* tetragonal rutile tin dioxide, complex formed by substitutional Nb on the Sn site and substitutional N on the O site: HSE metastable (+2/+1) double donor level above the valence band 0.54 eV, metastable (+2/+1) double donor level below the conduction band 2.30 eV
* rhombohedral LaRhH<sub>6</sub> [R-3m, rhombohedral]: HSE Debye temperature from elastic constants 454.0 K
* monoclinic La<sub>2</sub>RhGa [P2<sub>1</sub>/m, monoclinic]: r²SCAN enthalpy of formation -0.72 eV/atom
* orthorhombic Mg<sub>3</sub>InAl [Pnma, orthorhombic]: r²SCAN unsigned quadrupole coupling constant (QCC) of Al 2.05 MHz, frequency of the uppermost Al NQR line 0.580 MHz
* Li4CrCl6F [R3]: r2SCAN+U (remark: the magnetic order is undecided) highest magnetic moment on any atom 2.75 Bohr magnetons, saturation magnetisation μ_0M_s 0.00 T, energy change from FM to the most stable non-FM ordering 0.0 meV per magnetic atom
* Sc2S3 [Fddd], Sc migration by the interstitial mechanism, charge: 3, path: the easiest: r2SCAN on a learned potential's paths migration energy 2.05 eV
* Rb4MnS4 [P42/nmc]: r2SCAN+rVV10 main component V<sub>zz</sub> of the EFG tensor at Rb 3.63 ×10²¹ V/m², η of the EFG at Rb 0.52, unsigned quadrupole coupling constant (QCC) of Rb 11.7 MHz, frequency of the uppermost Rb NQR line 6.11 MHz, main component V<sub>zz</sub> of the EFG tensor at Mn -6.28 ×10²¹ V/m², η of the EFG at Mn 0.76
* Rb2Pb3Te5 [C2/m]: HSE volume per atom 41.6 Å³ per atom
* WOF4 [I4]: r2SCAN+rVV10 shifted to the HSE06 gap n<sub>∞</sub> 1.74, optical permittivity ε<sub>opt</sub> 3.01, n(589 nm) 1.76, long-wavelength refractive-index anisotropy 0.139, optical birefringence at 589 nm 0.150, constringence 42
* Ca2NiSi2 [C2/m]: r²SCAN 11 component of the elastic stiffness tensor in Voigt notation 98.0 GPa, 12 component of the elastic stiffness tensor in Voigt notation 48.8 GPa, 13 component of the elastic stiffness tensor in Voigt notation 36.1 GPa, 22 component of the elastic stiffness tensor in Voigt notation 101 GPa, 23 component of the elastic stiffness tensor in Voigt notation 54.9 GPa, 33 component of the elastic stiffness tensor in Voigt notation 123 GPa
* MgIn3Sc4Ni2 [Amm2]: MACE-MPA-0 (machine-learned potential) G<sub>VRH</sub> 26.47 GPa, VRH-averaged elastic modulus E 69.73 GPa, highest Γ-point phonon frequency of the simulation cell 217.6 cm⁻¹, alloy formation enthalpy from the I4/mmm parent compounds Mg<sub>2</sub>Sc<sub>2</sub>Ni and In<sub>2</sub>Sc<sub>2</sub>Ni -36.42 meV per atom, ν (Hill average) 0.317, isotropic aggregate V<sub>P</sub> 4.250 km s⁻¹
* FeOsO4 [I41md]: r2SCAN+U mean vibrational frequency 383 cm⁻¹, Debye temperature from the mean lattice vibrational frequency 734 K, zero-point energy correction 71.1 meV per atom, constant-volume specific heat (Cv, 298 K) 0.358 J/(g K)
* hexagonal Y<sub>2</sub>In [P6<sub>3</sub>/mmc, hexagonal], (11-24)-oriented surface: r²SCAN (remark: perhaps lowered by a distortion) surface energy γ 1.04 J/m2
* monoclinic FeRhF [P2/m, monoclinic]: HSE computed bandgap 0.00 eV
* NiSbO2 [C2221], +3% uniaxial strain along [100]: r²SCAN lowest q = 0 optical phonon frequency ν<sub>opt</sub> (minus sign if imaginary) 43.13 cm⁻¹
* chromium germanium carbide MAX phase: B3LYP enthalpy of formation 0.11 eV/atom